First-principles data

Q: What does r2SCAN meta-GGA give for SnPtRhLuSi (P4/nmm, tetragonal)?
A: The total spin moment per formula unit is 0.00 μB.

Task: estimate the r2SCAN meta-GGA result for La2CdAl3 (Pmm2).
Answer: total spin moment per formula unit 1.00 μB

Q: What does GGA-PBEsol give for Co3FeB4 (Cm, monoclinic) (remark: another spin order may be lower)?
A: The total spin moment per formula unit is 0.61 μB.

Task: estimate the r2SCAN meta-GGA result for Sn18AlHf36P17 (P-3m1, trigonal).
Answer: total spin moment per formula unit 0.00 μB

Q: What does WC give for Pd5AgV2 (I4/mmm, tetragonal) (remark: not the ground state)?
A: The total spin moment per formula unit is 3.44 μB.

Q: What does WC give for MgCoNiIn (F-43m)?
A: The total spin moment per formula unit is 0.09 μB.

Q: What does GGA-PBEsol give for Cd3Y (Fm-3m, cubic)?
A: The total spin moment per formula unit is 0.00 μB.

Task: estimate the r2SCAN meta-GGA result for EuPd6Bi (Cmmm) (remark: another spin order may be lower).
Answer: total spin moment per formula unit 6.64 μB

Q: What does r2SCAN meta-GGA give for Al3Mo2Sr3 (P4/nmm, tetragonal) (remark: the magnetic order is undecided)?
A: The total spin moment per formula unit is 0.36 μB.

Task: estimate the PBE+U result for TaFePbO5 (C2/c, monoclinic).
Answer: total spin moment per formula unit 0.00 μB

Q: What does HSE06 hybrid DFT give for IrY6O12 (R-3, rhombohedral) (remark: other calculations of this phase find no net moment)?
A: The total spin moment per formula unit is 3.00 μB.

Q: What does r2SCAN meta-GGA give for PtFe4Hf (F-43m, cubic)?
A: The total spin moment per formula unit is 9.7 μB.